First-principles data

- monoclinic CoC2N2S2 (space group #12): r²SCAN+rVV10+SOC (remark: other calculations of this phase find no net moment) total magnetic moment 3.00 μB/formula unit
- rhombohedral Mn2FeTe3 (space group #167): r²SCAN+rVV10 (remark: another spin order may be lower) net moment 9.80 μB/formula unit
- orthorhombic Co2RhSn2 (space group #26): r²SCAN magnetic moment per formula unit 0.00 μB
- Na2TiCrS4 (space group P2/m): WC (remark: another spin order may be lower) total magnetic moment 3.91 μB/formula unit
- EuAg (space group Pnma): HSE06 net moment per formula unit 7.31 μB
- cubic K2MnI6 (space group #225): GGA-PBEsol (remark: another spin order may be lower) magnetic moment 3.14 μB/formula unit
- Mg3ScAl5Si3N12 (space group P1): r²SCAN magnetic moment per formula unit 0.00 μB
- V7Ir (space group I4/mmm): r²SCAN total spin moment 0.00 μB/formula unit
- monoclinic ZrMnAu6 (space group #12): r²SCAN net magnetisation 4.51 μB per formula unit
- tetragonal Cs4RbPu3O12 (space group #139): r²SCAN magnetic moment 3.0 μB/formula unit
- orthorhombic Co2HfGe2 (space group #57): GGA-PBE magnetic moment 0.00 μB per formula unit
- orthorhombic Na2FePdF7 (space group #74): r²SCAN+U net magnetic moment 3.00 μB per formula unit
- tetragonal Dy3ScV4O16 (space group #115): GGA-PBEsol (remark: 4f moments left out) magnetic moment 0.00 μB/formula unit
- monoclinic Y2Be2O5 (space group #15): r²SCAN total magnetic moment per formula unit 0.00 μB
- tetragonal CoMn2FeN4 (space group #82): r²SCAN magnetic moment 1.00 μB per formula unit
- orthorhombic Ti2Au3 (space group #63): r²SCAN (remark: another spin order may be lower) magnetic moment 1.90 μB per formula unit
- Mg2HgZn2Se5 (space group I-4m2): r²SCAN magnetic moment 0.00 μB per formula unit
- orthorhombic CeFe2GeN (space group #63): r²SCAN magnetic moment per formula unit 0.87 μB
- tetragonal MnPt4 (space group #139): GGA-PBEsol (remark: another spin order may be lower) magnetic moment 3.79 μB/formula unit
- monoclinic TiCF7 (space group #14): r²SCAN+U+rVV10 total magnetic moment per formula unit 0.00 μB
- YSb3O9 (space group P21/m): r²SCAN magnetic moment 0.00 μB per formula unit
- trigonal Sc2Zr3Pb2B8 (space group #164): r²SCAN net moment per formula unit 0.00 μB
- orthorhombic WSb2O6 (space group #42): r²SCAN+D4 net magnetic moment 0.00 μB/formula unit
- KNaLi2Ti2Cr2Se8 (space group C2/m): HSE06 (remark: another spin order may be lower) net magnetic moment 8.0 μB/formula unit